We ran r²SCAN+SOC on Sn$_{8}$PtNi$_{7}$ (P-3m1, #164) (-2.25% [1-100] uniaxial strain, lateral dimensions fixed) and found that its average DOS within approximately ±0.4 eV of the Fermi level is 0.430 states/eV per atom.
When AlInNAs (P3m1, #156) is calculated with DFT-LDA, the average DOS within approximately ±0.4 eV of the Fermi level is 0.104 states/eV per atom.
We ran DFT-LDA on Ni-site Zn (ZnNi) (12-fold site) in Ni$_{7}$As$_{2}$Te (I4/mmm, #139) (x_Zn = 7.14%) and found that its average DOS within approximately ±0.4 eV of the Fermi level is 0.748 states/eV per atom.
When Sn$_{2}$Pd$_{9}$V (P4/mmm, #123) is calculated with HSE06 hybrid DFT, the average DOS within approximately ±0.4 eV of the Fermi level is 0.247 states/eV per atom, the spin polarization around the Fermi energy is 9.14 % and the highest spin magnetic moment among all atomic sites is 1.959 μB.
When TaNbS4 (Pc) is calculated with r²SCAN+D3(BJ) (remark: doubtful: the cells may differ in a second way, such as a distortion that only some of them made, so their differences needn't come from the stated change), the average DOS within approximately ±0.4 eV of the Fermi level is 0.635 states/eV per atom and the energy relative to the Pm ordering is 2.554 meV atom⁻¹.
We ran GGA-PBEsol on BaSrZn2Sn2 (P-3m1) and found that its average DOS within approximately ±0.4 eV of the Fermi level is 0.334 states/eV per atom.
When a neutral Mg-site vacancy (VMg) in SnAg$_{3}$Mg$_{3}$ (P6$_{3}$/m, #176) (cell size N$_{atoms}$ = 28) is calculated with r²SCAN+SOC, the average DOS within approximately ±0.4 eV of the Fermi level is 0.277 states/eV per atom.
We ran AM05 on Ti$_{3}$Zr$_{4}$N$_{7}$ (P-1, #2) and found that its average DOS within approximately ±0.4 eV of the Fermi level is 0.384 states/eV per atom.
We ran mBEEF on RuTiSr$_{2}$O$_{6}$ (P4/mmm, #123) (P4/mmm ordering, 67% unlike pairs) and found that its average DOS within approximately ±0.4 eV of the Fermi level is 0.372 states/eV per atom.
When NbO2 (R3m) is calculated with vdW-DF2, the average DOS within approximately ±0.4 eV of the Fermi level is 0.638 states/eV per atom.
When P-site Sb (SbP) in Pt$_{5}$MgP (P4/mmm, #123) (1 in every 4 substituted) is calculated with AM05, the average DOS within approximately ±0.4 eV of the Fermi level is 0.438 states/eV per atom.
We ran mBEEF on Sn-site As (AsSn) in SnIrNb$_{6}$ (Pm-3, #200) (1 in every 4 substituted) and found that its average DOS within approximately ±0.4 eV of the Fermi level is 1.005 states/eV per atom.